Calculated properties

Calculations on a-Si:H (49 at.% H, ρ = 1.882 g/cm³) with r²SCAN (remark: a learned potential made the glass) yield a static dielectric constant of 9.733.

With r2SCAN+rVV10, we obtain for a triclinic PtGe5As2(011) slab in P-1, triclinic a surface energy per unit area of 1.04 J m⁻².

With HSE06, we obtain for Sn migration by the interstitial mechanism in Si3N4 in P63/m (β-phase, charge +2) a migration barrier E_m in the [0 0 1] direction of 0.09 eV.

With r²SCAN, we obtain for cubic ScCoIrGa in F-43m, cubic a calculated band gap with SOC of 0.00 eV.

With HSE06+BSE, we obtain for yavapaiite-type BaGeP2O8 a ground-state direct-exciton binding energy of 1.232 eV and a refractive index at 589 nm including excitonic effects of 1.759.

Calculations on Co2CuSi2 in P4/mbm with r²SCAN yield an imaginary part of the interband dielectric function at 3 eV of 11 and an imaginary part of the interband dielectric function at 5 eV of 8.4.

With r²SCAN, we obtain for Mg4Ag5Sn in P4/mmm (remark: metallic, and in good metals electrons carry most of the heat) a B/G of 2.81, a longitudinal wave velocity of 3.97 km/s, a transverse sound velocity of 1.95 km/s, a Debye velocity of 2.19 km/s, a Θ_D of 246 K and a lower limit of lattice thermal conductivity of 0.62 W/(m·K).

With r2SCAN+rVV10, we obtain for hafnium nitride (100) on c-BN(100) a shortest interatomic distance across the interface of 2.04 Å and an interface dipole Δ of -4.32 eV.

Calculations on monoclinic LaMoO4Br in Pc, monoclinic with HSE06 yield a high-frequency dielectric constant ε_∞ of 4.17, a n of 2.04, a birefringence of 0.030, a reflectance R (hν < E_g) of 0.117 and an optical polarizability of 14.4 Å³ per formula unit.

With HSE06 + spin-orbit coupling, we obtain for hole-type charge carriers in orthorhombic ZrTi2N4 in Cmcm, orthorhombic a Seebeck coefficient α for a doping density of 1e+18/cm³ at 600 K of -6 μV/K, a Seebeck coefficient α for a doping density of 1e+19/cm³ at 600 K of -4 μV/K, a Seebeck coefficient α for a doping density of 1e+20/cm³ at 600 K of 19 μV/K and a Seebeck coefficient α for a doping density of 1e+21/cm³ at 600 K of 60 μV/K.

With r²SCAN, we obtain for monoclinic Y8IrZn2 in C2/m, monoclinic a net spin moment of 0.03 Bohr magnetons per atom.

With r2SCAN+rVV10, we obtain for monoclinic Mg2HgSe3 in Cc, monoclinic a B/G of 3.30, a longitudinal wave velocity of 3.79 km/s, a transverse sound velocity of 1.76 km/s, a Debye velocity of 1.98 km/s, a Θ_D of 197 K and a lower limit of lattice thermal conductivity of 0.45 W/(m·K).

Calculations on the (0001) surface of KCu3S2 in R-3m with r2SCAN+rVV10 yield a surface energy per unit area of 0.39 J m⁻².

With r2SCAN+rVV10, we obtain for triclinic C4H10Sb in P-1, triclinic a heat of formation of -0.10 eV per atom.

Calculations on a (001)-cut slab of Ti5O2 (around 8 Å in thickness) with r²SCAN yield a workfunction of 3.01 eV.

Calculations on cubic Fe2AlGe in Pm-3m, cubic with r²SCAN yield a saturation magnetization of 0.21 T and a spin polarization P at the Fermi energy of -65 %.

With r2SCAN+rVV10, we obtain for tetragonal Cd4TeSe2S in I-42m, tetragonal an effective mass of electrons of 0.11 m_0.

With r²SCAN, we obtain for Mg4HfN4 in P2/m a heat of formation of -1.01 eV per atom.

With BLYP, we obtain for orthorhombic Ir6Zn3ZrAl2 in Immm, orthorhombic ((100)-plane biaxial strain: -1.5%) an electronic DOS in a window of about ±0.4 eV centered on the Fermi energy of 0.236 states/eV per atom.

With r²SCAN, we obtain for hexagonal Fe3AlSn2 in P6/mmm, hexagonal a maximum local magnetic moment of 2.43 Bohr magnetons, a saturation magnetization of 0.00 T, a magnitude of the spin polarisation P at the Fermi energy of 0.00 % and an energy change from FM to the most stable non-FM ordering of -12 meV per magnetic atom.

Calculations on tetragonal PtNi2Ge3 in P4/mmm, tetragonal with r2SCAN+rVV10 yield an electronic DOS in a window of about ±0.2 eV centered on the Fermi energy of 0.436 states/eV per atom.

Calculations on Au6HgSi22P6 in R-3 (temperature: 300, mass of: Au, mass: 28.0) with Boltzmann equation in PET-MAD, on a structure that the potential relaxed and DFT didn't, with Au's mass set to 28 yield a direction-averaged lattice thermal conductivity κ_lat at 300 K from the phonon BTE with a machine learning potential and one element's atomic mass altered of 15.25 W/(m·K), a phonon thermal conductivity κ_ph in the best heat-conducting direction at 300 K with the mass of one atomic species altered (Boltzmann transport, machine learning interatomic potential) of 18.52 W/(m·K), a smallest eigenvalue of κ_lat (MLIP, phonon BTE, T = 300 K, one element's mass altered) of 13.62 W/(m·K), a κ_L,max/κ_L,min at 300 K with the mass of one element altered (MLIP, BTE) of 1.36, a mean lattice thermal conductivity κ_l at 300 K from Boltzmann transport using an ML potential, with all elements monoisotopic and one assigned a different mass of 15.46 W/(m·K) and an average fractional linewidth Γ/ω at T = 300 K from the ML-potential phonon BTE with a fictitious mass for one atomic species of 0.70 %.

Calculations on tetragonal Na2GaAlSe4 in I-4, tetragonal with r2SCAN+rVV10 yield a size of the Al NMR quadrupolar coupling C_Q of 5.12 MHz, a highest Al NQR frequency of 1.53 MHz, a V_zz(Se) of 18.7 ×10²¹ V/m² and an EFG asymmetry (Se) of 0.85.

With r2SCAN+rVV10, we obtain for Sc2Te3 in R-3m a pressure coefficient of the band gap dE_g/dP of -107 meV/GPa, a calculated dE_g/d ln V of 3.08 eV, a calculated a_V (lowest direct gap) of 1.27 eV and an incompressibility K of 28.8 GPa.

Calculations on cubic LiYC in F-43m, cubic with PBEsol yield a volume per atom of 14.9 A^3/atom.

Calculations on lead telluride (100)/germanium selenide (100) with r2SCAN+rVV10 with HSE06 band edges yield a valence band lineup (film measured from the substrate) of -0.107 eV and a conduction band lineup (film measured from the substrate) of -1.05 eV.

Calculations on the XPS Ba 3d signal of trigonal Ba2InRuO6 in P-3m1, trigonal (reference: barium, in space group 229) with r²SCAN yield a core-level binding energy referenced to the VBM of 778.73 eV, a core-electron binding energy shift (ΔCEBE) of -1.77 eV, an initial-state contribution to the core-level shift of -3.47 eV and a final-state contribution to the CLS of 1.71 eV.

Calculations on Sc2GaAlN4 in P4/mmm (at 4.5 GPa) with PBEsol yield a volume per atom of 10.0 A^3/atom.

With PBEsol, we obtain for orthorhombic K3NaCl4 in Cmmm, orthorhombic a heat of formation of -1.95 eV per atom.

With r2SCAN+U, we obtain for monoclinic Fe3Ge2O8 in P2_1/c, monoclinic a valence-band effective DOS at 300 K of 1.4e+21 cm⁻³, a valence-band separation E_v1 − E_v2 within the VBM spin channel of 0.00 eV and an energy separation between the spin-up and spin-down valence-band maxima of 1.06 eV.

Calculations on HgCdO2(11-1)/cadmium germanium arsenide (110) with r2SCAN+rVV10 with HSE06 band edges yield a valence band lineup (film measured from the substrate) of -1.26 eV and a conduction band lineup (film measured from the substrate) of 0.138 eV.

With SCAN+rVV10, we obtain for rhombohedral Pt6Ga8Si in R-3, rhombohedral an electronic DOS in a window of about ±0.4 eV centered on the Fermi energy of 0.199 states/eV per atom.